Calculated properties

Task: estimate the PET-OMat-S+D3(BJ) (machine-learned potential) result for GeSi₂N₄ (Pm).
Answer: conventional cell volume (14 atoms) 155.2 Å³

Q: What does r²SCAN give for Li2O (Fm-3m)?
A: The conventional cell volume is 96.36 Å³ and the number of atoms in the cell is 12.

Task: estimate the r²SCAN result for NaReN₂ (sodium rhenium nitride) (R3m).
Answer: conventional cell volume (hexagonal axes) 125.8 Å³ and number of formula units Z 3

Task: estimate the r²SCAN+rVV10 result for Na₂GaH₅ (sodium gallium hydride) (C2/c).
Answer: conventional cell volume 392.3 Å³ and number of formula units Z 4

Q: What does r²SCAN+rVV10 give for Ce₂Te₅ (cerium telluride) (Cmcm)?
A: The conventional cell volume is 876.4 Å³ and the number of atoms in the cell is 28.

Task: estimate the r²SCAN result for Al₆AsN₅ (P31m).
Answer: conventional cell volume (12 atoms) 142.6 Å³ and volume per atom 11.88 Å³

Task: estimate the GGA-PBEsol result for YWO₄ (yttrium tungsten oxide) (Cmmm).
Answer: conventional cell volume (12 atoms) 154.1 Å³

Task: estimate the r²SCAN result for Y₂MnS₄ (yttrium manganese sulfide) (Cmc2₁).
Answer: conventional cell volume 604.0 Å³ and number of formula units Z 4

Task: estimate the r²SCAN result for Au₆CuAl₂ intermetallic (Fmmm).
Answer: conventional cell volume 581.7 Å³ and number of atoms in the cell 36

Q: What does optB86b-vdW give for TaNbMo₂ intermetallic (P2/m)?
A: The conventional cell volume is 66.31 Å³ and the number of formula units Z is 1.

Task: estimate the PET-MAD-S 1.6 (machine-learned potential) result for TaV3In2C2 (P3m1).
Answer: conventional cell volume 111.1 Å³, number of formula units Z 1 and volume per atom 13.89 Å³

Q: What does MS2 give for antiperovskite La₃AlC?
A: The conventional cell volume is 139.1 Å³, the number of atoms in the cell is 5 and the volume per atom is 27.81 Å³.

Q: What does GGA-PBEsol give for HfNbCN (P3m1)?
A: The conventional cell volume is 46.13 Å³ and the number of atoms in the cell is 4.

Task: estimate the GGA-PBEsol result for YInH₆O₆ (P6̄).
Answer: conventional cell volume (Z = 1) 117.2 Å³

Task: estimate the r²SCAN result for PbHg2ZnTe4 (R3m).
Answer: conventional cell volume (hexagonal axes) 872.9 Å³, number of formula units Z 3 and volume per atom 36.37 Å³

Task: estimate the r²SCAN result for Li₄RhIn intermetallic (P2₁/m).
Answer: conventional cell volume (Z = 2) 185.3 Å³ and volume per atom 15.44 Å³